compound & symmetry & functional & remark & configurational energy (I-42m ordering taken as zero) [meV atom⁻¹] \\
\hline
ZnIn2SnP4 & Pmm2 & vdW-DF2 & doubtful: it includes the strain energy of another functional's geometry & 20.02 \\